First-principles data

compound, space group, theory, result
rocksalt TaC, -, vdW-DF-cx, unit-cell volume 88.39 Å³; number of formula units Z 4
CaSb₆S₈I₄, P1̄, r2SCAN+rVV10, unit-cell volume (19 atoms) 560.7 Å³; volume per atom 29.51 Å³
ZnNi₆Ta, P6̄m2, PET-OMat-S (machine-learned potential), unit-cell volume 94.78 Å³; number of formula units Z 1
TaW, Amm2, PBE, unit-cell volume (12 atoms) 204.8 Å³
Re₂CoBa₄O₁₂, R3̄m, PBE+U, unit-cell volume (hexagonal axes) 806.6 Å³; number of formula units Z 3
MgRhF7, Imma, r²SCAN, unit-cell volume 518.4 Å³; number of formula units Z 4
Li₄Al₃Ge₃Nb₅O₂₅, P1, r²SCAN, unit-cell volume (Z = 1) 453.2 Å³
Cu₃Ge, Pm3̄m, HSE06, unit-cell volume (4 atoms) 51.05 Å³; volume per atom 12.76 Å³
Sr2NdFeO5, Ima2, r2SCAN+U, unit-cell volume (36 atoms) 524.9 Å³; volume per atom 14.58 Å³
Cu₂SrSi₂, I4/mmm, PET-OMat-S (machine-learned potential), unit-cell volume (10 atoms) 174.4 Å³
rocksalt CaS, Fm3̄m, revPBE+D3(BJ), unit-cell volume (8 atoms) 176.9 Å³
Ga₂Ni₄ZrSc, P6̄m2, LDA, unit-cell volume (Z = 1) 109.4 Å³
(C₄H₄N₂)(C₂I₂), P1̄, r2SCAN+rVV10, unit-cell volume (Z = 1) 211.4 Å³; volume per atom 15.10 Å³
BeCsSi₃P₅, C2/c, r²SCAN, unit-cell volume (Z = 16) 3424 Å³; volume per atom 21.40 Å³
α-VAg₃O₄, -, SCAN, unit-cell volume 457.6 Å³; number of formula units Z 4
HfSnSi2O8, I-4m2, SevenNet-l3i5 (machine-learned potential), unit-cell volume 263.9 Å³; number of atoms in the cell 24; volume per atom 11.00 Å³